First-principles data

When InCs3I4 [R3m, No. 160] is calculated with r2SCAN+rVV10, the total spin moment per formula unit is 0.00 μB.

When Cu2Pt2Fe [C2/m, No. 12] is calculated with r2SCAN meta-GGA, the total spin moment per formula unit is 3.78 μB.

When GaNiNb [F-43m, No. 216] is calculated with DFT (PBE), the total spin moment per formula unit is 0.00 μB.

We ran r2SCAN+rVV10 on LiNb2Te4 [P3m1] (remark: the magnetic order is undecided) and found that its total spin moment per formula unit is 0.30 μB.

When ScSCl [P3m1, No. 156] is calculated with rev-vdW-DF2, the total spin moment per formula unit is 0.00 μB.

We ran r2SCAN meta-GGA on Zr19N20 [P-3m1, No. 164] and found that its total spin moment per formula unit is 0.00 μB.

We ran r2SCAN+rVV10 on PtPdGe2Se2 [P21, No. 4] and found that its total spin moment per formula unit is 0.00 μB.

When GaNiMn2N [P4/mmm, No. 123] is calculated with DFT (PBEsol) (remark: other calculations of this phase find no net moment), the total spin moment per formula unit is 3.29 μB.

We ran DFT-LDA on FeSc3C4 [Immm, No. 71] and found that its total spin moment per formula unit is 0.38 μB.

When DyLiTe2 [R-3m, No. 166] is calculated with r2SCAN+rVV10 (remark: 4f moments left out), the total spin moment per formula unit is 0.00 μB.

When V7O13 [P-1] is calculated with r2SCAN+U, the total spin moment per formula unit is 9.0 μB.

When Ir4CoMn3 [P63/mmc, No. 194] is calculated with r2SCAN meta-GGA, the total spin moment per formula unit is 0.00 μB.

We ran r2SCAN+rVV10 on RuAgSn4 [I422] and found that its total spin moment per formula unit is 0.00 μB.

When Ni3Ca6LiO12 [R32, No. 155] is calculated with r2SCAN meta-GGA (remark: the magnetic order is undecided), the total spin moment per formula unit is 3.00 μB.

When Ta3W2Sn2 [I4/mmm] is calculated with r2SCAN meta-GGA, the total spin moment per formula unit is 0.00 μB.

We ran DFT (PBE) on GaPtLi2 [F-43m, No. 216] and found that its total spin moment per formula unit is 0.00 μB.

When Bi2CaBa2 [Pnma, No. 62] is calculated with r2SCAN meta-GGA, the total spin moment per formula unit is 0.00 μB.

When GaTiF6 [R-3] is calculated with r2SCAN meta-GGA (remark: the magnetic order is undecided), the total spin moment per formula unit is 1.00 μB.

When Fe6CO2F18 [P-3m1] is calculated with r2SCAN+U+rVV10, the total spin moment per formula unit is 0.00 μB.

When MgSb2Se4 [R-3m] is calculated with r2SCAN+rVV10, the total spin moment per formula unit is 0.00 μB.

We ran r2SCAN meta-GGA on Mo4B [P4/mmm, No. 123] and found that its total spin moment per formula unit is 0.00 μB.

We ran r2SCAN meta-GGA on VUSe3 [Pnma, No. 62] and found that its total spin moment per formula unit is 5.0 μB.

When La36NbW5O72 [P-1] is calculated with DFT (PBEsol), the total spin moment per formula unit is 0.00 μB.

We ran HSE06 hybrid DFT on LaKSiO4 [Pnma, No. 62] and found that its total spin moment per formula unit is 0.00 μB.

We ran r2SCAN meta-GGA on Ti8Sb [P63/mmc, No. 194] and found that its total spin moment per formula unit is 0.00 μB.

We ran r2SCAN meta-GGA on Rh4ThB4 [P42/nmc, No. 137] and found that its total spin moment per formula unit is 0.00 μB.

We ran HSE06+D3 on Tl8In6Se11 [Cm] and found that its total spin moment per formula unit is 0.00 μB.

We ran r2SCAN meta-GGA on Sn2TiAl2Ca3O12 [I41/acd, No. 142] and found that its total spin moment per formula unit is 0.00 μB.

We ran r2SCAN meta-GGA on Ta2ZrC3 [P-3m1, No. 164] and found that its total spin moment per formula unit is 0.00 μB.

When Zn2Rb3CsO4 [Cm, No. 8] is calculated with DFT (PBE), the total spin moment per formula unit is 0.00 μB.

We ran r2SCAN meta-GGA on VFeSb [P63/mmc] (remark: other calculations of this phase find no net moment) and found that its total spin moment per formula unit is 2.37 μB.

We ran r2SCAN meta-GGA on PdNi3Cr4As4 [Pm, No. 6] and found that its total spin moment per formula unit is 12.32 μB.